DFT results

zirconium titanate (ZrTiO4) (C2/m, no. 12)
functional: MACE-MPA-0+D3(BJ) (machine-learned potential)
volume of the unit cell (24 atoms): 327.3 Å³

SrCuSF (Cmme, no. 67)
functional: DFT (PBE)
volume of the unit cell (Z = 4): 299.5 Å³
volume per atom: 18.72 Å³

ZrTi3O8 (Pm, no. 6)
functional: DFT (PBEsol)
volume of the unit cell: 209.8 Å³
number of formula units Z: 1

NaAl5Ge (P4/nmm, no. 129)
functional: r2SCAN+rVV10
volume of the unit cell: 250.7 Å³
number of atoms in the cell: 14

ZrTi3Sb4 (R3, no. 146)
functional: DFT (r2SCAN)
volume of the unit cell (hexagonal axes): 492.0 Å³
number of atoms in the cell: 24

HfZr2NbO8 (P-4m2, no. 115)
functional: DFT (PBE)
volume of the unit cell: 135.1 Å³
number of atoms in the cell: 12

K3Li3As2 (R-3m, no. 166)
functional: r2SCAN+rVV10
volume of the unit cell (hexagonal axes): 668.9 Å³
number of formula units Z: 3

MgCd2HgSSe3 (Pm, no. 6)
functional: SG4
volume of the unit cell: 215.5 Å³
number of atoms in the cell: 8
volume per atom: 26.94 Å³

Na3AgCl3Br (Pm-3m, no. 221)
functional: hybrid DFT (HSE06)
volume of the unit cell (Z = 1): 187.0 Å³
volume per atom: 23.37 Å³

Ca2LaGeN (P4/mmm, no. 123)
functional: DFT (r2SCAN)
volume of the unit cell: 115.4 Å³
number of atoms in the cell: 5

Bi2Sb4Se2Te7 (C2/m, no. 12)
functional: PET-MAD-S 1.6+D3(BJ) (machine-learned potential)
volume of the unit cell: 969.3 Å³
number of formula units Z: 2

Nd2TiO2S3 (C2/m)
functional: DFT (r2SCAN)
volume of the unit cell: 316.8 Å³
number of formula units Z: 2

CsPH2 (Amm2, no. 38)
functional: DFT (r2SCAN)
volume of the unit cell (Z = 2): 180.1 Å³

CsNaCu2Se4 (P-42_1m, no. 113)
functional: r2SCAN+rVV10
volume of the unit cell (16 atoms): 414.4 Å³
volume per atom: 25.90 Å³

In3SbAs2 (Cmc21)
functional: DFT (PBEsol)
volume of the unit cell (Z = 4): 724.8 Å³
volume per atom: 30.20 Å³

YbPO4 (I41/amd)
functional: DFT (r2SCAN)
volume of the unit cell: 278.6 Å³
number of atoms in the cell: 24

Be2Cd3SeS4 (Cm)
functional: DFT (r2SCAN)
volume of the unit cell: 419.3 Å³
number of formula units Z: 2
volume per atom: 20.97 Å³

Sr2PoS (P4/mmm, no. 123)
functional: rSCAN
volume of the unit cell: 137.2 Å³
number of formula units Z: 1

Er2CoGe2 (C2/m)
functional: DFT (r2SCAN)
volume of the unit cell (Z = 4): 382.0 Å³

Sc6Co16Si7 (Fm-3m)
functional: DFT (r2SCAN)
volume of the unit cell (116 atoms): 1467 Å³
volume per atom: 12.65 Å³

In2CrO3 (C2/m, no. 12)
functional: r2SCAN+U
volume of the unit cell (Z = 2): 225.6 Å³

Zr4PtIn2Ga (P4/mmm, no. 123)
functional: DFT (PBEsol)
volume of the unit cell: 156.5 Å³
number of formula units Z: 1

Cd10Se8TeS (C222, no. 21)
functional: DFT (PBE)
volume of the unit cell: 1200 Å³
number of formula units Z: 2

CdZnTe2 (R3m)
functional: r2SCAN+rVV10
volume of the unit cell (hexagonal axes): 375.5 Å³
number of atoms in the cell: 12

In2ScAl5N8 (Cm, no. 8)
functional: PET-OMAD-S (machine-learned potential)
volume of the unit cell: 385.7 Å³
number of formula units Z: 2

La3Mg (Pm-3m, no. 221)
functional: DFT (PBE)
volume of the unit cell: 134.9 Å³
number of atoms in the cell: 4

dihafnium nitride (Hf2N) (P-3m1, no. 164)
functional: DFT (r2SCAN)
volume of the unit cell: 46.50 Å³
number of atoms in the cell: 3
volume per atom: 15.50 Å³

Na3VO2S2 (Pbca, no. 61)
functional: DFT (r2SCAN)
volume of the unit cell: 1205 Å³
number of formula units Z: 8

W2MoSi6 (C222)
functional: CHGNet 0.3.0 (machine-learned potential)
volume of the unit cell: 245.0 Å³
number of formula units Z: 2

Au2AgZn (P4/mmm, no. 123)
functional: HISS
volume of the unit cell: 66.56 Å³
number of formula units Z: 1
volume per atom: 16.64 Å³

CoCu (P2/m)
functional: EAM (force field)
volume of the unit cell (Z = 4): 91.48 Å³

LaAlSeS (Pm, no. 6)
functional: PET-OMat-S+D3(BJ) (machine-learned potential)
volume of the unit cell: 91.94 Å³
number of formula units Z: 1